Computed values

When Sr2SO in P4/mmm, #123 is calculated with r²SCAN+rVV10, the cell volume V (Z = 1) is 91.30 Å³.
When CuAgB2Se4 in P-1 is calculated with GAM, the unit cell volume is 180.5 Å³ and the number of formula units Z is 1.
We ran PBEsol on Mg3CdIn2Bi2 intermetallic in Fmmm, #69 and found that its volume of the unit cell (32 atoms) is 790.2 Å³ and its volume per atom is 24.69 Å³.
We ran r2SCAN on Ba2Sr2P2O in I4/mmm and found that its unit cell volume is 400.1 Å³ and its number of formula units Z is 2.
We ran r2SCAN on Hf3Pd2Pt intermetallic in P21/m, #11 and found that its unit-cell volume is 222.5 Å³ and its number of atoms in the cell is 12.
We ran LDA on AlB3As4 in P-6m2, #187 and found that its unit cell volume (8 atoms) is 156.9 Å³.
We ran PBEsol on ordered ThSb0.5P0.5 in R-3m, #166 and found that its conventional cell volume (hexagonal axes) is 331.3 Å³, its number of atoms in the cell is 12 and its volume per atom is 27.61 Å³.
When CaIn2I4 (calcium indium iodide) in C2/m, #12 is calculated with PBEsol, the unit cell volume is 541.1 Å³ and the number of formula units Z is 2.
When In4AuSb5 (indium gold antimonide) in Cm, #8 is calculated with PBE, the volume of the unit cell (20 atoms) is 702.5 Å³.
When Sc4AuAlC2 in P-6m2 is calculated with r2SCAN, the unit cell volume is 137.4 Å³, the number of formula units Z is 1 and the volume per atom is 17.18 Å³.
We ran r2SCAN on Au2CdIn2 intermetallic in P63/mmc, #194 and found that its unit cell volume is 231.2 Å³ and its number of formula units Z is 2.
We ran MACE-MPA-0 (machine-learned potential) on UGeTe in I4/mmm, #139 and found that its volume of the unit cell (Z = 4) is 296.8 Å³.